1. Fd-3m C(111) on P-6m2 WN(0001): r2SCAN+rVV10 (remark: this method missed its lab check) bulk static ε_zz of the film material (z along the film normal) 5.79, bulk high-frequency dielectric constant of the film material along the film normal 5.79
2. VN (100) covered by LaOCl (001): r2SCAN+rVV10 (remark: this method missed its lab check) bulk static ε_zz of the film material (z along the film normal) 10.5, bulk high-frequency dielectric constant of the film material along the film normal 3.95